According to HSE06, CaLuGaO₄ (Pnma) has an average volume per atom of 13.7 Å³ per atom.